r2SCAN predicts that La2ZrScGe2 [Immm] (remark: without LO-TO splitting) has a highest-frequency Γ mode without LO–TO splitting of 234 cm^-1. PET-OMAD-S (machine-learned potential) gives Hg3SbI3 [Pm] (remark: without LO-TO splitting) a highest-frequency Γ mode without LO–TO splitting of 177 cm^-1. rVV10 gives C3H3IN2O3 [P2_1/m] (at 3 GPa) (remark: without LO-TO splitting) a highest-frequency Γ mode without LO–TO splitting of 3140 cm^-1. r2SCAN+rVV10 predicts that YTeF [P4/nmm] (remark: without LO-TO splitting) has a highest-frequency Γ mode without LO–TO splitting of 284 cm^-1. r2SCAN gives ZrP2O7 [Pnnm] (remark: has imaginary modes; without LO-TO splitting) a highest-frequency Γ mode without LO–TO splitting of 1285 cm^-1. PBEsol predicts that stannite Cu2CdSiTe4 [I-42m] (+3% biaxial strain in the (110) plane, other dimensions held) (remark: without LO-TO splitting) has a highest-frequency Γ mode without LO–TO splitting of 323 cm^-1. r2SCAN predicts that GaVO4 [P2/c] (remark: without LO-TO splitting) has a highest-frequency Γ mode without LO–TO splitting of 1005 cm^-1. r2SCAN gives Ca3Cr3N5 [P-1] (remark: without LO-TO splitting) a highest-frequency Γ mode without LO–TO splitting of 697 cm^-1. PET-OMat-S (machine-learned potential) predicts that Ni8AgAu3 [P-6m2] (remark: without LO-TO splitting) has a highest-frequency Γ mode without LO–TO splitting of 240 cm^-1. r2SCAN+rVV10 gives ordered Sr0.5Ca0.5P [P-62m] (remark: without LO-TO splitting) a highest-frequency Γ mode without LO–TO splitting of 424 cm^-1. r2SCAN+rVV10 gives BaYAgTe2S [Cmcm] (remark: without LO-TO splitting) a highest-frequency Γ mode without LO–TO splitting of 239 cm^-1. r2SCAN predicts that La3BeScS7 [P6_3] (remark: without LO-TO splitting) has a highest-frequency Γ mode without LO–TO splitting of 501 cm^-1. r2SCAN gives SrMg2TeO6 [R-3] (at 10 GPa) (remark: without LO-TO splitting) a highest-frequency Γ mode without LO–TO splitting of 809 cm^-1. PBEsol+U predicts that spinel ZnCr2S4 (remark: without LO-TO splitting) has a highest-frequency Γ mode without LO–TO splitting of 379 cm^-1. r2SCAN gives gamma2-CoZn13 (remark: has imaginary modes; without LO-TO splitting) a highest-frequency Γ mode without LO–TO splitting of 265 cm^-1. HSE06 gives Cd2Zn2Se3Te [Pm] (+2.25% shear strain between [001] and [010]) (remark: without LO-TO splitting) a highest-frequency Γ mode without LO–TO splitting of 204 cm^-1. PET-OMat-S (machine-learned potential) gives In4NP2Sb [P3m1] (remark: without LO-TO splitting) a highest-frequency Γ mode without LO–TO splitting of 477 cm^-1. r2SCAN predicts that Au2CdSnTe4 [I-42m] (remark: without LO-TO splitting) has a highest-frequency Γ mode without LO–TO splitting of 174 cm^-1. r2SCAN gives SrRuF6 [P-1] (remark: without LO-TO splitting) a highest-frequency Γ mode without LO–TO splitting of 620 cm^-1. r2SCAN gives RbZn(HSeO3)2Br [P2/c] (remark: without LO-TO splitting) a highest-frequency Γ mode without LO–TO splitting of 3137 cm^-1. r2SCAN predicts that InGa4As4Sb [Imm2] (remark: without LO-TO splitting) has a highest-frequency Γ mode without LO–TO splitting of 263 cm^-1. r2SCAN0 gives Rb3TlBe2F8 [P-3m1] (remark: without LO-TO splitting) a highest-frequency Γ mode without LO–TO splitting of 912 cm^-1. MACE-MPA-0 (machine-learned potential) predicts that Cs4BeAs2 [R-3m] (on the lattice of Cs4BeP2) (remark: without LO-TO splitting) has a highest-frequency Γ mode without LO–TO splitting of 811 cm^-1. r2SCAN+U gives FeCr(PO4)2 [P2_1/m] (remark: without LO-TO splitting) a highest-frequency Γ mode without LO–TO splitting of 1239 cm^-1.